Computed values

Compound, Space group, Method, Result
Rb4LiMn3Br12, "Im-3m, no. 229", r2SCAN+U+rVV10, formation energy relative to the convex hull 22 meV/atom; density of states at the Fermi energy 0.22 per eV per atom; bare Sommerfeld coefficient 10.2 mJ/(mol K²); D_calc 4.14 g/cc
ScMg14In, "P4/mmm, no. 123", r²SCAN, formation energy relative to the convex hull 75 meV/atom; E_coh 1.90 eV per atom; density of states at the Fermi energy 0.57 per eV per atom; bare Sommerfeld coefficient 21.4 mJ/(mol K²); D_calc 2.27 g/cc
ordered Ba0.125Sr0.25Ca0.625, "Pbam, no. 55", r²SCAN, formation energy relative to the convex hull 21 meV/atom; E_coh 1.99 eV per atom; density of states at the Fermi energy 0.60 per eV per atom; bare Sommerfeld coefficient 1.42 mJ/(mol K²); D_calc 2.17 g/cc
Mg5Au4Ga4, I4/m, r²SCAN, formation energy relative to the convex hull 78 meV/atom; E_coh 2.94 eV per atom; density of states at the Fermi energy 0.32 per eV per atom; bare Sommerfeld coefficient 9.8 mJ/(mol K²); D_calc 8.17 g/cc; SOC-corrected formation energy -0.371 eV per atom
MgFePd14, "P4/mmm, no. 123", r²SCAN, formation energy relative to the convex hull 16 meV/atom; E_coh 4.16 eV per atom; density of states at the Fermi energy 0.95 per eV per atom; bare Sommerfeld coefficient 35.7 mJ/(mol K²); D_calc 10.98 g/cc
Y6SiTe3S2, C2/m, r2SCAN+rVV10, formation energy relative to the convex hull 10 meV/atom; E_coh 5.48 eV per atom; density of states at the Fermi energy 0.37 per eV per atom; bare Sommerfeld coefficient 10.4 mJ/(mol K²); D_calc 5.46 g/cc; SOC-corrected formation energy -1.765 eV per atom
Rb2CrBr6, "Fm-3m, no. 225", r2SCAN+U+rVV10, formation energy relative to the convex hull 57 meV/atom; density of states at the Fermi energy 0.85 per eV per atom; bare Sommerfeld coefficient 17.91 mJ/(mol K²); D_calc 4.28 g/cc
Y3Ga2Si3, "Cmcm, no. 63", r²SCAN, formation energy relative to the convex hull 74 meV/atom; E_coh 4.71 eV per atom; density of states at the Fermi energy 0.36 per eV per atom; bare Sommerfeld coefficient 6.80 mJ/(mol K²); D_calc 4.98 g/cc
Sc3CoRu2Ga3, "P-62m, no. 189", r²SCAN, formation energy relative to the convex hull 84 meV/atom; E_coh 4.75 eV per atom; density of states at the Fermi energy 0.63 per eV per atom; bare Sommerfeld coefficient 13.32 mJ/(mol K²); D_calc 6.95 g/cc
Y2CrN3, Immm, r²SCAN, formation energy relative to the convex hull 136 meV/atom; E_coh 5.81 eV per atom; density of states at the Fermi energy 0.17 per eV per atom; bare Sommerfeld coefficient 2.46 mJ/(mol K²); D_calc 5.81 g/cc
InV4Se8, "R-3m, no. 166", r²SCAN, formation energy relative to the convex hull 94 meV/atom; E_coh 4.01 eV per atom; density of states at the Fermi energy 0.40 per eV per atom; bare Sommerfeld coefficient 12.3 mJ/(mol K²); D_calc 5.31 g/cc
YScRu4, "F-43m, no. 216", r²SCAN, formation energy relative to the convex hull 48 meV/atom; E_coh 5.87 eV per atom; density of states at the Fermi energy 0.84 per eV per atom; bare Sommerfeld coefficient 11.88 mJ/(mol K²); D_calc 8.80 g/cc